First-principles data

## NaReNiP2 (space group I-4m2)
r²SCAN results
D(EF) with spin-orbit interaction: 0.28 per eV per atom

## IrCu6Zn10 (space group P-31m)
r²SCAN results
D(EF) with spin-orbit interaction: 0.31 per eV per atom
atomization energy per atom with SOC: 2.67 eV atom⁻¹

## U2Rh3Si5 (space group Ibam)
r²SCAN results
D(EF) with spin-orbit interaction: 0.69 per eV per atom

## Ti5TaFe6 (space group Cmmm)
r²SCAN results
D(EF) with spin-orbit interaction: 0.52 per eV per atom
atomization energy per atom with SOC: 5.06 eV atom⁻¹

## MnPt6Zn5 (space group Cmmm)
r²SCAN results
D(EF) with spin-orbit interaction: 0.24 per eV per atom
atomization energy per atom with SOC: 4.07 eV atom⁻¹

## Y2CoPt (space group Amm2)
r²SCAN results
D(EF) with spin-orbit interaction: 0.71 per eV per atom
atomization energy per atom with SOC: 5.15 eV atom⁻¹

## Au13Zn3 (space group P4mm)
r²SCAN results
D(EF) with spin-orbit interaction: 0.27 per eV per atom

## ZrPd4Pt3 (space group Immm)
r²SCAN results
D(EF) with spin-orbit interaction: 0.68 per eV per atom